First-principles data

1. HfMnNiZn2Ge4 (space group P4/nmm): r2SCAN unit cell volume (18 atoms) 296.6 Å³, volume per atom 16.48 Å³
2. 1T-ZrS2 (space group P-3m1): r²SCAN+rVV10 unit cell volume 68.48 Å³, number of formula units Z 1
3. Ta3Al (space group Cmcm): SevenNet-l3i5 (machine-learned potential) unit cell volume 280.9 Å³, number of formula units Z 4
4. Cu2S (space group Cmcm): r²SCAN+rVV10 unit cell volume 189.5 Å³, number of atoms in the cell 12
5. GdCuMg2(BF4)8 (space group P-1): r²SCAN+rVV10 unit cell volume 486.2 Å³, number of atoms in the cell 44
6. Rh2In3Sn (space group Fmm2): PBEsol unit cell volume (24 atoms) 465.3 Å³, volume per atom 19.39 Å³
7. ZnAlON (space group Pmc21): HSE06 unit cell volume (8 atoms) 88.48 Å³
8. Ta3Mo4 (space group R3m): PET-OMat-S (machine-learned potential) unit cell volume (hexagonal axes) 351.1 Å³, number of formula units Z 3
9. BaPtInGe2 (space group I4mm): PBEsol unit cell volume (Z = 2) 228.8 Å³
10. CuAu-ordered InGaP2: LDA unit cell volume 89.76 Å³, number of formula units Z 1, volume per atom 22.44 Å³
11. ZrVO3 (space group R3c): r²SCAN+U unit cell volume (hexagonal axes) 354.3 Å³, number of atoms in the cell 30
12. MgZn2O3 (space group Imm2): vdW-DF-cx unit cell volume (Z = 2) 145.0 Å³, volume per atom 12.08 Å³